DFT results

Crystal, Space group, System, Theory, Remark, Result
GaSn5Te6, C2/m, -, r2SCAN+rVV10, -, mean Bader basin volume (Ga) 20.6 Å³; mean Bader basin volume (Sn) 25.2 Å³; mean Bader basin volume (Te) 36.6 Å³
HfI4, C2/c, hafnium interstitial, r2SCAN+rVV10 with HSE06 band edges, further charges may be stable, zero phonon line (hole capture at charge +1) 1.51 eV; relaxation energy (hole capture at charge +1) 0.76 eV; mean phonon energy (hole capture at charge +1) 11 meV; lower bound on the Huang Rhys factor (hole capture at charge +1) 68.9; classical barrier to nonradiative capture (hole capture at charge +1) 0.19 eV; emission peak if radiative (hole capture at charge +1) 0.76 eV
T′-La2CuO4, I4/mmm, +5.4% shear strain between [001] and [110], GGA-PBEsol, -, reflectance at 589 nm 9.834 %; refractive index at 589 nm 1.872; extinction coefficient at 589 nm 0.237; refractive index at 193 nm 2.337; extinction coefficient at 193 nm 1.169
Cu2MoO4, Fd-3m, -, r²SCAN, -, energy above hull 104 meV/atom; cohesive energy 4.85 eV/atom; density 6.04 g/cm³